Simulation summary

At the the RPA on formation and cohesion (on r2SCAN's orbitals) level, tetragonal AlO(NO$_{3}$) (I$\bar{4}$) shows a ΔE$_{f}$^RPA of -1.40 eV atom⁻¹ and a cohesive energy in the random-phase approximation of 4.37 eV atom⁻¹.
According to the RPA on formation and cohesion (on r2SCAN's orbitals), chalcopyrite BeSiP$_{2}$ has a ΔE$_{f}$^RPA of -0.50 eV atom⁻¹ and a cohesive energy in the random-phase approximation of 4.08 eV atom⁻¹.
According to the RPA on formation and cohesion (on r2SCAN's orbitals), trigonal CaMg$_{2}$As$_{2}$ (P$\bar{3}$m1) (remark: from grey As) has a ΔE$_{f}$^RPA of -1.11 eV atom⁻¹.